Computed values

crystal, space group, functional, median phonon energy weighted by contribution to the resistivity at 77 K [meV]
tetragonal intermetallic Zr₅Ni₄Al, No. 83, r2SCAN, 12
cubic barium zirconium niobium oxide Ba₂ZrNbO₆, No. 225, r2SCAN, 12
hexagonal intermetallic Zr₃Rh₂PdZn₃, No. 189, r2SCAN, 12
orthorhombic lanthanum telluride LaTe₃, No. 63, PBEsol + SOC, 9.6
ThIrSi3, I4mm, PBEsol + SOC, 12
half-Heusler PdMgSb, -, r2SCAN, 12